DFT results

## HgIn2S4 thiospinel
DFT-r2SCAN results
bulk modulus K: 72 GPa

## intermetallic Ca2Au5Zn5 (Pmmm)
DFT-r2SCAN results
400–700 nm absorption cross section per volume of a sphere in water in the small-particle limit: 31 μm²/μm³
700–1350 nm absorption cross section per volume of a sphere in water in the small-particle limit: 2.7 μm²/μm³

## La2Pt6Ge (lanthanum platinum germanide) (C2/m)
DFT-r2SCAN results
reflectivity for light of wavelength 450 nm: 50 %
reflectivity for light of wavelength 550 nm: 53 %
reflectivity for light of wavelength 633 nm: 58 %
reflectivity for light of wavelength 650 nm: 58 %

## B-Ta2O5, Ti substituting for Ta (TiTa), in the growth that favours it most
r²SCAN with HSE06 band edges results
formation energy at the VBM for charge state -1: 2.92 eV
formation energy at the VBM for charge state -2: 7.30 eV

## Ni4Au2Si7 (nickel gold silicide) (C2/m), (113)-oriented surface, no spin
DFT-r2SCAN results
specific surface energy: 1.52 J m⁻²

## TaV5C4 (C2/m)
DFT-r2SCAN results
average Bader volume per Ta atom: 10.0 Å^3
average Bader volume per V atom: 10.8 Å^3
average Bader volume per C atom: 11.0 Å^3

## intermetallic ScCoPdIn (F-43m)
DFT-r2SCAN results
magnetic moment: 0.30 μB/atom

## zinc-blende InP (F-43m), Se-vacancy pair (SeP–VIn)
DFT-r2SCAN results
remark: Se_P–v_In(+1) can rearrange into a lower defect; Se_P–v_In can rearrange into a lower defect
(0/+1) level relative to the valence band maximum: -0.13 eV

## Ag4InF7 (silver indium fluoride) (P-1)
DFT-r2SCAN results
principal EFG component Vzz at the In site: -5.15 ×10²¹ V/m²
ηQ(In): 0.98
magnitude of the In quadrupole coupling constant: 96.2 MHz
In NQR frequency ν_NQR (highest line): 14.7 MHz

## Cs2Ru8Ir4Al7Ge3Si2 (I4/mmm)
r²SCAN+rVV10 results
mean surface energy of the equilibrium morphology: 0.31 J m⁻²
percentage area of the main crystallographic form in the equilibrium habit: 89 %
equilibrium morphology flatness: 15.49
elongation of the Wulff shape: 1
Wulff crystal sphericity: 0.35

## NaSrP (P-62m), at 300 K
r²SCAN+rVV10 results
median mean free path (MFP) of heat-conducting phonons: 33 nm
median phonon group velocity (heat-carrying modes): 2.8 km/s
median phonon scattering time for heat-carrying modes: 9.8 ps

## KCuS (potassium copper sulfide) (Pnma), antisite K on the Cu sublattice (KCu), in the growth that favours it most
r²SCAN+rVV10 with HSE06 band edges results
formation energy at the VBM for charge state +1: 0.53 eV
formation energy at the VBM for charge state 0: 0.86 eV